Calculated properties

- MgIrO4 (Pnc2): r2SCAN meta-GGA theoretical band gap 0.00 eV
- CuBO2 (I-42d, tetragonal): r2SCAN meta-GGA energy above the ground-state hull 232 meV per atom, cohesion energy 5.54 eV atom⁻¹, theoretical density 5.51 g/cm^3
- C11H8BrN3O3 (P21): r2SCAN+rVV10 mean Bader charge on carbon atoms 0.26 e, mean Bader charge on hydrogen atoms 0.20 e, mean Bader charge on oxygen atoms -0.73 e, mean Bader charge on nitrogen atoms -0.75 e, mean Bader charge on bromine atoms -0.05 e
- C10H18Cu2N4O10 (P-1, triclinic): r2SCAN+rVV10 second-order elastic constant C24 0.9 GPa, second-order elastic constant C25 -3.4 GPa, second-order elastic constant C26 -4.7 GPa, second-order elastic constant C34 7.9 GPa, second-order elastic constant C35 -1.4 GPa, second-order elastic constant C36 -3.9 GPa
- SrNi6P2 (P4/mmm, tetragonal), neutral v_{Ni} center (12-fold site), 36-site supercell, all Δμ = 0 relative to the elemental phases: DFT (PBEsol) formation energy 1.25 eV
- BaMg3Te4 (P6_3/mmc, hexagonal): SevenNet-0 (machine-learned potential) average volume per atom 30.5 Å³/atom
- CuAlOS (P21/c): r2SCAN meta-GGA average volume per atom 15.4 Å³/atom
- Cs3TaSe4 (I-42m): GAM theoretical minimum direct band gap 2.009 eV